First-principles data

formula, space group, method, result
monoclinic BiCdO₂Cl, P2₁/m, r2SCANh, unit cell volume 188.9 Å³; number of formula units Z 2
monoclinic Mn₅Si, C2/m, DFT-r2SCAN, unit cell volume (12 atoms) 150.4 Å³
hexagonal CaNi₃B₂, P6₄22, DFT-r2SCAN, unit cell volume (18 atoms) 193.1 Å³
1T-NiTe2, P-3m1, PET-OMAD-S (machine-learned potential), unit cell volume (Z = 1) 65.91 Å³
CdMn4Se5, I-4, r2SCAN+rVV10, unit cell volume (Z = 2) 506.0 Å³; volume per atom 25.30 Å³
orthorhombic Cs₂NaLiTe₂, Ibam, r2SCAN+rVV10, unit cell volume 888.2 Å³; number of formula units Z 4
rhombohedral RhPt, R-3m, DFT-PBEsol, "unit cell volume (hexagonal axes, 6 atoms) 85.58 Å³"
tetragonal CsRbCa₂AsSb, P4mm, DFT-PBEsol, unit cell volume 227.0 Å³; number of atoms in the cell 6
tetragonal ZrNi₂Cd₅, I4/mmm, MACE-MPA-0 (machine-learned potential), unit cell volume (16 atoms) 297.6 Å³
monoclinic Sc₆BiSe₃, P2₁/m, DFT-r2SCAN, unit cell volume 454.3 Å³; number of formula units Z 2
LiAgSc2S4, I-4, AM05, unit cell volume (Z = 2) 369.2 Å³; volume per atom 23.07 Å³
rhombohedral CaLaAsSe, R3m, DFT-HSE06, unit cell volume (hexagonal axes) 339.8 Å³; number of atoms in the cell 12
tetragonal MgWRh₂, P4/mmm, DFT-HSE06, unit cell volume 58.37 Å³; number of atoms in the cell 4; volume per atom 14.59 Å³
rhombohedral Zr₂Nb₂C₃, R-3m, DFT-PBEsol, "unit cell volume (hexagonal axes, Z = 3) 278.2 Å³; volume per atom 13.25 Å³"
tetragonal TlYTe₂, I4/mcm, rSCAN, unit cell volume 576.3 Å³; number of formula units Z 4; volume per atom 36.02 Å³
orthorhombic Ga₄AlP₂As₃, Imm2, DFT-r2SCAN, unit cell volume 434.9 Å³; number of formula units Z 2